Compound & Space group & Method & Result \\
\hline
WPd4 & I4/mmm & PBEsol & cell volume 147.1 Å³; number of formula units Z 2 \\
monoclinic ordered InOI$_{0.75}$Br$_{0.25}$ & Cm & LDA & cell volume (24 atoms) 536.6 Å³ \\
PdNiAuIn2 & P3m1 & r2SCAN & cell volume 89.90 Å³; number of atoms in the cell 5 \\
monoclinic Ga$_{2}$NAs & Pm & PBEsol & cell volume (16 atoms) 264.2 Å³ \\